Simulation summary

| Crystal | Space group | Case | Method | Remark | Charge-state transition level (0/+1) referenced to the VBM [eV] | Charge-state transition level (0/+1) under the CBM [eV] |
|---|---|---|---|---|---|---|
| AlTbSr2Se5 | #36 | point defect La_{Sr}, 4a site at (0, 0.12, 0) | HSE06 | further charges may be stable; 4f levels left out | 2.42 | 0.04 |
| hexagonal antiperovskite Ba3SbN | #194 | point defect O_{N} | HSE06 | - | 1.43 | 0.00 |